Simulation summary

| Crystal | Symmetry | Functional | Result |
|---|---|---|---|
| Sc2Se3 (scandium(III) selenide) | Fddd | r2SCAN shifted to the HSE06 gap | n(0) 2.83; optical permittivity ε_opt 8.02; real part of the complex refractive index at 589 nm 3.32; birefringence Δn at long wavelengths 0.014; birefringence at 589 nm 0.063; direct absorption edge (α = 1 μm⁻¹) 2.31 eV |
| MnSiPO | Pmc21 | r2SCAN shifted to the HSE06 gap | n(0) 3.16; optical permittivity ε_opt 9.99; real part of the complex refractive index at 589 nm 2.19; birefringence Δn at long wavelengths 0.563; birefringence at 589 nm 1.141; direct absorption edge (α = 1 μm⁻¹) 1.14 eV |
| C11H9NO4 | P-1 | r2SCAN+rVV10 shifted to the HSE06 gap | n(0) 1.83; optical permittivity ε_opt 3.33; real part of the complex refractive index at 589 nm 1.91; birefringence Δn at long wavelengths 0.397; birefringence at 589 nm 0.497; Abbe number 11 |
| PdRb2H4 | P42/mnm | r2SCAN shifted to the HSE06 gap | n(0) 1.70; optical permittivity ε_opt 2.88; real part of the complex refractive index at 589 nm 1.75; birefringence Δn at long wavelengths 0.023; birefringence at 589 nm 0.021; Abbe number 20 |